Computed values

formula  space group  theory  highest optical phonon frequency for q → 0 including the nonanalytic term [cm^-1]  static birefringence Δn(0)
MoO₆V₃  #146  r2SCAN+U, with HSE06's ε∞  697  0.126